{"formula": "DyNiGe", "sg": "Pnma, #62", "case": "(101) slab", "xc": "DFT (r2SCAN)", "E_ad (intact CH4, r2SCAN) [eV]": -0.25}